Calculated properties

| Crystal | Space group | System | Functional | Result |
|---|---|---|---|---|
| VInF4 | C2/c, #15 | (100) facet, terminated by a half-occupied layer of In, with F beneath | r²SCAN+U | outward relaxation of surface In atoms relative to the slab center -0.36 Å |
| Cu3Si | Pmmn, #59 | (001) facet, Cu-terminated, with Si beneath | r2SCAN | outward relaxation of surface Cu atoms relative to the slab center -0.15 Å |
| WC-type MoN | P-6m2 | (0001) surface, ending in half a plane of N over Mo | r2SCAN | outward relaxation of surface N atoms relative to the slab center -0.29 Å |
| cubic InN | - | (100) facet, terminated by a half-occupied layer of In, with N beneath | r2SCAN | outward relaxation of surface In atoms relative to the slab center -0.54 Å |
| SnCa3S4 | P4/mmm, #123 | (111) facet, terminated by a half-occupied layer of SnS, with CaS beneath | r2SCAN | outward relaxation of surface Sn atoms relative to the slab center 0.09 Å; outward relaxation of surface S atoms relative to the slab center 0.06 Å |
| CaV2O6·4H2O | P-1 | (010) surface, ending in H over O (out of OH), H (out of OH), H and O | r2SCAN | outward relaxation of surface H atoms relative to the slab center 0.05 Å |
| Rh2Eu | Fd-3m, #227 | (311) facet, terminated by a half-occupied layer of Rh, with Eu beneath | r2SCAN | outward relaxation of surface Rh atoms relative to the slab center -0.30 Å |
| Al9Rh2 | P2_1/c, #14 | (010) facet, Al-terminated, with Al beneath | r2SCAN | outward relaxation of surface Al atoms relative to the slab center -0.84 Å |